DFT results

Formula & Space group & Functional & Result \\
\hline
monoclinic Nb6C5 & C2/m & SevenNet-0 (machine-learned potential) & unit cell volume (Z = 2) 272.7 Å³; volume per atom 12.40 Å³ \\
Ca4AuCu3 & Pmm2, no. 25 & PBEsol & unit cell volume 186.7 Å³; number of atoms in the cell 8 \\
CuPt-ordered InGaAs2 & R3m & PBE & unit cell volume (hexagonal axes) 320.3 Å³; number of formula units Z 3 \\
BaTiO3 & R-3, no. 148 & PBEsol & unit cell volume (hexagonal axes) 421.7 Å³; number of formula units Z 6; volume per atom 14.06 Å³ \\